First-principles data

[r2SCAN with HSE06 band edges] wurtzite-stannite copper zinc silicon selenide, N-on-Se substitution, 2a site at (0, 0.68, 0.35) (remark: further charges may be stable): (0/-1) level relative to the valence band maximum = 0.38 eV, (0/-1) level's depth below the conduction band minimum = 1.30 eV
[r2SCAN] Mo3V5 (P4/mmm, #123): product of resistivity and electron mean free path along the least favourable axis = 9.01 ×10⁻¹⁶ Ω m²
[r2SCAN] Fe6Ga (R-3m): imaginary part of the interband dielectric function at 0.5 eV = 58, imaginary part of the interband dielectric function at 0.75 eV = 40, imaginary part of the interband dielectric function at 1 eV = 32, imaginary part of the interband dielectric function at 1.25 eV = 25, imaginary part of the interband dielectric function at 1.5 eV = 21, imaginary part of the interband dielectric function at 2 eV = 18
[r2SCAN] Zn3Nb3N (Fd-3m, #227): modulus of elasticity in shear = 110 GPa, E-modulus = 275 GPa, Poisson's ratio = 0.25, density ρ = 8.28 g/cm^3, K = 185 GPa, A^U = 0.03
[r2SCAN with HSE06 band edges] chalcopyrite BeGeN2, Be vacancy: emission linewidth at 300 K for electron capture by the -1 charge state = 0.55 eV
[PBEsol] wurtzite AlN (P63mc), +0.75% shear strain between [0001] and [1-100]: lowest zone-center optical phonon frequency (negative if imaginary) = 235.4 cm⁻¹, Tr(κL)/3 at 300 K = 308.2 W/m·K, lattice thermal conductivity κ⊥ (normal to c) at 300 K = 320.4 W/m·K, c-axis lattice thermal conductivity at 300 K = 284.0 W/m·K, Tr(κL)/3 at 300 K with zero isotopic mass variance = 308.6 W/m·K; vs experimental value: unstrained AlN (2H, P63mc): thermal conductivity = 2.85 W/(cm K); unstrained AlN (P63mc): thermal conductivity = 180 W/(m K) (substrate ceramic); unstrained AlN (wurtzite, P63mc): thermal conductivity = 2.85 W/(cm K), or 285 W/(m K) (300 K, highest measured value)
[r2SCAN] InRuLa2 (Amm2, #38): C_abs/V of a small sphere in water (400–700 nm) = 16 μm²/μm³, C_abs/V of a small sphere in water (700–1350 nm) = 5.2 μm²/μm³
[r2SCAN] B2 TlY: imaginary part of the interband dielectric function at 3 eV = 10, imaginary part of the interband dielectric function at 5 eV = 9.4
[r2SCAN] InMgSc (P63/mmc, #194): free-carrier plasma frequency = 3.03 eV, RMS Fermi velocity = 6.38 ×10⁵ m/s, product of resistivity and mean free path = 35.9 ×10⁻¹⁶ Ω m², smallest intraband plasma frequency = 2.73 eV, largest intraband plasma frequency = 3.57 eV, resistivity scaling figure of merit ρλ for the best axis = 26.8 ×10⁻¹⁶ Ω m²
[r2SCAN + spin-orbit coupling] WMgSrBaO6 (F-43m, #216), CB electrons: S at carrier concentration 1e+18 cm⁻³ and T = 300 K = -662 μV K⁻¹, S at carrier concentration 1e+19 cm⁻³ and T = 300 K = -464 μV K⁻¹, S at carrier concentration 1e+20 cm⁻³ and T = 300 K = -271 μV K⁻¹, S at carrier concentration 1e+21 cm⁻³ and T = 300 K = -110 μV K⁻¹
[HSE06] CuC10N2H6I4Br2 (P-1, #2): calculated band gap = 2.47 eV
[HSE06] NiFe2SiO6 (C2/m): cell volume per atom = 10.1 Å3/atom
[r2SCAN] IrZrMg2 (F-43m, #216): colour parameter L* = 79, CIE 1976 a* coordinate = -2, colour coordinate b* = -5, CIELAB chroma C* = 5
[r2SCAN+rVV10] GaAuSe2 (P42/m, #84), at 300 kelvin: median phonon group velocity (heat-carrying modes, κ_max direction) = 1.7 km/s, median phonon lifetime (heat-carrying modes, κ_max direction) = 19 ps
[HSE12s] InCuSc (F-43m, #216): lowest zone-center optical phonon frequency (negative if imaginary) = 155.5 cm⁻¹
[r2SCAN] ZnVO3 (P-1): calculated band gap = 0.49 eV
[r2SCAN] Ga2NiSc8 (C2/m, #12): Sc 3d orbital occupancy per atom = 1.9, occupied Sc 3d band center relative to the Fermi level = -1.29 eV, Ni 3d orbital occupancy per atom = 8.8, occupied Ni 3d band center relative to the Fermi level = -2.43 eV, Ga 4s orbital occupancy per atom = 1.3, occupied Ga 4s band center relative to the Fermi level = -6.56 eV
[r2SCAN] amorphous Fe-B-Co (32 at.% B and 24 at.% Co, balance Fe) (remark: a learned potential made the glass): phonon heat capacity Cv(100 K) in the harmonic approximation = 0.220 J/g·K, phonon heat capacity Cv(150 K) in the harmonic approximation = 0.329 J/g·K, phonon heat capacity Cv(200 K) in the harmonic approximation = 0.401 J/g·K, phonon heat capacity Cv(250 K) in the harmonic approximation = 0.450 J/g·K, phonon heat capacity Cv(300 K) in the harmonic approximation = 0.483 J/g·K, phonon heat capacity Cv(400 K) in the harmonic approximation = 0.524 J/g·K
[r2SCAN with HSE06 band edges] Ru3Ti2As2 (R3m, #160), Ge-on-As substitution, under growth conditions most conducive to the defect, on the 3a site at (0, 0, 0.25): charge-state 0 formation energy (EF at the VB maximum) = 0.51 eV, charge-state -1 formation energy (EF at the VB maximum) = 0.51 eV
[HSE06] alumina, diffusion of the Mg_Al-V_Al complex, θ-phase, q = -4 (remark: this method missed its lab check): [0 1 0] migration barrier = 2.59 eV
[PBEsol] AuNaRb2O (P4/mmm, #123) (remark: doubtful): orientationally averaged effective hole mass (harmonic average) = 1.319 m₀
[r2SCAN] AlGaSc (P63/mmc, #194): electronic density of states at the Fermi level N(EF) = 0.37 per eV per atom
[r2SCAN+rVV10] Hg3AgCl8 (P-1, #2): largest sphere-integrated spin magnetic moment = 0.37 μ_B
[r2SCAN] ordered MgTe0.75S0.25 (Pmm2, #25): κph,a (300 K, r2SCAN BTE) = 10.22 W/m·K, κph(300 K) parallel to b from the Peierls–Boltzmann equation at the r²SCAN level = 7.82 W/m·K, lattice contribution to the c-axis thermal conductivity at 300 K from Boltzmann transport theory at the r2SCAN level = 7.62 W/m·K, Λ50 at 300 K (phonon BTE, r2SCAN) = 102.1 nm, isotopically pure average lattice thermal conductivity at 300 K (r2SCAN, BTE) = 8.97 W/m·K, r2SCAN four-phonon scattering fraction for heat-carrying modes at 300 K = 12.9 %